DFT results

tetragonal Mg-Pt-Cd compound MgPt₂Cd (I4/mmm, No. 139) / vdW-DF3-opt1 / unit cell volume: 129.3 Å³ / number of formula units Z: 2
LiSrBr3 (Cmcm) / r2SCAN+rVV10 / unit cell volume: 525.2 Å³ / number of atoms in the cell: 20
tetragonal LiCu₂SbS₄ (I4̄, No. 82) / r2SCAN meta-GGA / unit cell volume (Z = 2): 319.1 Å³
triclinic C₄H₁₆B₅NO₁₁ (P1, No. 1) / rVV10 (remark: doubtful: the cell isn't fully relaxed) / unit cell volume (Z = 2): 688.0 Å³
orthorhombic bismuth manganese rhodium selenide BiMnRhSe₄ (Pnma, No. 62) / r2SCAN+rVV10 / unit cell volume (28 atoms): 608.4 Å³
orthorhombic barium hexafluorotitanate (Cmme, No. 67) / SevenNet-l3i5+D3(BJ) (machine-learned potential) / unit cell volume (32 atoms): 453.6 Å³
Sr7GeN6 (Pbcn) / r2SCAN meta-GGA / unit cell volume: 1049 Å³ / number of atoms in the cell: 56
tetragonal cerium manganese silicide CeMn₂Si₂ (I4/mmm, No. 139) / SevenNet-0 (machine-learned potential) / unit cell volume: 161.6 Å³ / number of atoms in the cell: 10 / volume per atom: 16.16 Å³
L21 MnCo₂Ge / r2SCAN meta-GGA / unit cell volume: 183.8 Å³ / number of atoms in the cell: 16
orthorhombic Ni-Co-Cu-Al compound Ni₆Co₄CuAl (Imm2, No. 44) / DFT (PBEsol) / unit cell volume: 255.1 Å³ / number of atoms in the cell: 24
orthorhombic Ba-Hf-Al compound BaHfAl (Pmmn, No. 59) / DFT (PBEsol) / unit cell volume: 2278 Å³ / number of formula units Z: 24
hexagonal scandium iron boride ScFe₄B (P6/mmm, No. 191) / r2SCAN meta-GGA / unit cell volume: 148.2 Å³ / number of formula units Z: 2 / volume per atom: 12.35 Å³